DFT results

1. Na2MnCrSe4 (P2/m): r²SCAN minimum Cr–Se interatomic distance 2.56 angstrom, minimum Mn–Se interatomic distance 2.61 angstrom, minimum Na–Se interatomic distance 2.95 angstrom
2. TiNb3O6 (R-3): r²SCAN minimum Ti–O interatomic distance 1.87 angstrom, minimum Nb–O interatomic distance 2.05 angstrom
3. Mg9V10O24 (P-1): r²SCAN+U minimum Mg–O interatomic distance 1.83 angstrom, minimum V–O interatomic distance 1.96 angstrom
4. FrRbAg2Te2 (P-3m1): r²SCAN+rVV10 minimum Ag–Te interatomic distance 2.78 angstrom, minimum Rb–Ag interatomic distance 3.74 angstrom, minimum Fr–Te interatomic distance 3.97 angstrom
5. C9H7ClO2 (P21/c): r²SCAN+rVV10 minimum H–O interatomic distance 1.01 angstrom, minimum C–H interatomic distance 1.09 angstrom, minimum C–O interatomic distance 1.23 angstrom, shortest C–C distance 1.47 angstrom, minimum C–Cl interatomic distance 1.76 angstrom
6. Ba3NiAu (C2/m): r²SCAN+rVV10 shortest Ni–Ni distance 2.26 angstrom, minimum Ba–Ni interatomic distance 2.96 angstrom, shortest Au–Au distance 3.27 angstrom, minimum Ba–Au interatomic distance 3.30 angstrom
7. CsPb(CO3)2 (C2/c): r²SCAN minimum C–O interatomic distance 1.27 angstrom, minimum Pb–O interatomic distance 2.36 angstrom, minimum Cs–O interatomic distance 3.04 angstrom
8. RbUH2Br8 (P-1): r²SCAN+rVV10 minimum H–Br interatomic distance 1.44 angstrom, minimum U–Br interatomic distance 2.67 angstrom, minimum Rb–Br interatomic distance 3.38 angstrom
9. SrYRh2Zn (Imm2): r²SCAN minimum Rh–Zn interatomic distance 2.56 angstrom, minimum Sr–Rh interatomic distance 2.96 angstrom, minimum Y–Rh interatomic distance 2.99 angstrom
10. K6H5Cl (C2/m): r²SCAN minimum K–H interatomic distance 2.75 angstrom, minimum K–Cl interatomic distance 3.03 angstrom
11. Fr3Br2F (Cmcm): r²SCAN+rVV10 minimum Fr–F interatomic distance 2.84 angstrom, minimum Fr–Br interatomic distance 3.71 angstrom
12. V6WRu5 (Cmmm): r²SCAN minimum V–Ru interatomic distance 2.59 angstrom, minimum V–W interatomic distance 2.59 angstrom
13. CaYSc2Se4 (P2/m): r²SCAN minimum Sc–Se interatomic distance 2.76 angstrom, minimum Y–Se interatomic distance 2.87 angstrom, minimum Ca–Se interatomic distance 2.88 angstrom
14. Ba2La2MnW2O12 (R-3m): r²SCAN+U minimum W–O interatomic distance 1.85 angstrom, minimum Mn–O interatomic distance 2.09 angstrom, minimum La–O interatomic distance 2.61 angstrom, minimum Ba–O interatomic distance 2.79 angstrom
15. Y5Co2In2 (P-1): r²SCAN shortest Co–Co distance 2.23 angstrom, minimum Y–Co interatomic distance 2.79 angstrom, shortest In–In distance 3.09 angstrom
16. La5Si3P (P63/mcm): r²SCAN minimum La–P interatomic distance 2.89 angstrom, minimum La–Si interatomic distance 3.19 angstrom